Simulation summary

- GaN/Al0.1875Ga0.8125N on ZnO(0001): HSE06 with spin–orbit coupling CBM of the second layer relative to the first layer 0.198 eV, calculated bandgap of the first layer 3.036 eV, calculated bandgap of the second layer 3.342 eV
- YInO3/Ba0.5Sr0.5Sn0.75Ge0.25O3 on Ba0.5Sr0.5Sn0.75Ge0.25O3(001): a dielectric-dependent hybrid with spin–orbit coupling (remark: this method failed a lab check: barrier for electrons) CBM of the second layer relative to the first layer -2.135 eV
- Al0.6875Ga0.3125As0.75Sb0.25–In0.25Ga0.75As0.625Sb0.375 heterointerface, pseudomorphic on InP(001): HSE06 with spin–orbit coupling CBM of the second layer relative to the first layer -0.566 eV, VBM of the first layer relative to the second layer -0.435 eV, calculated bandgap of the first layer 1.497 eV, calculated bandgap of the second layer 0.496 eV
- InGaSb (6.25% In)–In0.0625Al0.1875Ga0.75Sb heterointerface, pseudomorphic on InAs(001): HSE06 with spin–orbit coupling CBM of the second layer relative to the first layer 0.179 eV, VBM of the first layer relative to the second layer 0.0780 eV, calculated bandgap of the first layer 0.516 eV, calculated bandgap of the second layer 0.774 eV